Computed values

Task: estimate the anisotropic Eliashberg theory in r2SCAN result for TiRuRhIn (R-3m).
Answer: superconducting temperature by anisotropic Eliashberg theory in r2SCAN 0.0 K

Q: What does r²SCAN give for Li2HgSiTe4 (I-42m)?
A: The density is 5.11 g/cm³, the energy above competing phases is 5 meV/atom and the cohesive energy is 2.71 eV/atom.

Task: estimate the r²SCAN result for Y6CoTe2 (Amm2).
Answer: density 5.81 g/cm³, cohesive energy 4.49 eV/atom and states at Fermi level 0.79 per eV per atom

Q: What does an independent-particle absorption spectrum (r2SCAN+rVV10, shifted to HSE06's gap) give for Rb2PtI2Br4 (I4/mmm) (gap: HSE06, wavelength: 589, thickness: 500)?
A: The calculated height of the onset of absorption above the band gap is 0.74 eV, the spread of the onset of absorption between polarisations is 0.01 eV, the absorption coefficient at 589 nm is 0.52 per μm and the limiting solar efficiency of a film 500 nm thick is 12.0 %.

Q: What does PBEsol+DMFT at 600 K with J = 0.9 eV, paramagnetic give for RbRu2O5(OH) (Cm) (j: 0.9, double counting: following, kelvin: 600)?
A: The paramagnet's gap by DMFT is 0.8 eV, the paramagnet's largest lasting local moment along one axis by DMFT is 2.4 μB and the largest instantaneous local moment along one axis by DMFT is 2.72 μB.

Task: estimate the PBE+D3(BJ) result for a free-standing 2D crystal of 3R-MoSe2 (R3m) (1L).
Answer: cleavage energy 0.6 J/m²

Q: What does DFT-LDA give for a sheet of CaNiPI (R3m) (1 layer)?
A: The cleavage energy is 0.2 J/m².

Task: estimate the r2SCAN, with faces that a learned potential relaxed and DFT didn't result for delafossite NdCuO2.
Answer: formation energy of a 5 nm particle, from slabs that a learned potential relaxed and DFT didn't -2.309 eV per atom

Q: What does an independent-particle absorption spectrum (r2SCAN, shifted to G0W0's gap) give for ordered Zr0.5Ti0.5O2 (I-4m2)?
A: The Abbe number is 24.3, the spread of the onset of absorption between polarisations is 0.68 eV, the limiting solar efficiency of a film 500 nm thick is 0.0 %, the absorption coefficient at 315 nm is 0.00 per μm, the birefringence at 315 nm is 0.247 and the refractive index at 315 nm is 2.46.
When Zr0.5Ti0.5O2 (Pbcn) is measured, the refractive index is 2.2 (film, at 500 nm).

Q: What does GGA-PBE give for ordered KBa1.5Sr1.5 (R3m)?
A: The density is 2.493 g/cm³, the mean distance to the nearest neighbour is 4.306 Å, the lattice constant a is 7.079 Å, the lattice constant c is 34.67 Å and the mean distance from the K site to its 8 nearest neighbours is 4.335 Å.

Task: estimate the PBE+D3(BJ) result for a free-standing 2D crystal of SnSSe (Pmn21) (1L).
Answer: cleavage energy 0.3 J/m²

Task: estimate the PBE+D3(BJ) result for a free-standing 2D crystal of As (Cmce) (N = 2 layers).
Answer: cleavage energy 0.7 J/m²

Q: What does r²SCAN give for Cu3PdO4 (P2/m)?
A: The largest atomic moment is 0.62 μB, the magnetisation is 0.13 T, the size of the spin polarisation at Fermi level is 75 % and the lead of parallel spins over the best other order is -34 meV per magnetic atom.

Q: What does DFT-LDA give for SrSn3Te4 (Pm-3m)?
A: The calculated band gap is 0.0 eV.

Task: estimate the r²SCAN result for InTe (R3m).
Answer: net moment 0.0 μB per atom

Q: What does HSE give for Na2Ta2O5F2 (Ima2)?
A: The calculated least direct gap is 4.99 eV and the calculated band gap with spin-orbit coupling is 4.72 eV.

Task: estimate the MACE-MPA-0 (machine-learned potential) result for NiPtCu2 (I4/mmm).
Answer: bulk modulus 168 GPa

Q: What does r²SCAN give for TaWNbRu (F-43m)?
A: The volume is 16 Å³ per atom.

Task: estimate the WC result for TiAgAl2 (P-6m2) (remark: doubtful: it includes the strain energy of another functional's geometry).
Answer: energy of formation -0.2 eV per atom

Task: estimate the PET-OMAD-S (machine-learned potential) result for Be4TeS3 (P-43m).
Answer: shear modulus (Hill average) 52.57 GPa, Young's modulus (Hill average) 129.6 GPa, highest zone-centre vibration of the computed cell 652.4 cm⁻¹, energy of mixing from BeTe and BeS in the F-43m structure 85.15 meV/atom, Poisson's ratio (Hill average) 0.233 and longitudinal speed of sound in a polycrystal 6.699 km/s

Q: What does HSE give for Li2BaCdAs2 (P21/c)?
A: The calculated band gap is 1.3 eV.

Q: What does rev-vdW-DF2 give for SnGe2Te3 (P3m1)?
A: The depth of the polar well is 5.9 meV per atom and the barrier to reversing the polarisation is 5.9 meV per atom.

Task: estimate the GGA-PBEsol result for Sr4SO3 (Pm-3m).
Answer: energy of formation -2.5 eV per atom

Q: What does PBEsol, for the best-conducting or the mean polarisation give for Ti2Ga2C (P63/mmc) (wavelength: 532, thickness: 10)?
A: The energy of the lowest plasmon for the best-conducting or the mean polarisation is 15.41 eV.